DFT results

| Crystal | Symmetry | Functional | E above hull [meV/atom] | Mass density [g/cm³] | SOC-corrected formation energy [eV/atom] |
|---|---|---|---|---|---|
| Fr2SeCl4 | I4/mmm | r2SCAN+rVV10 | 61 | 4.13 | -1.497 |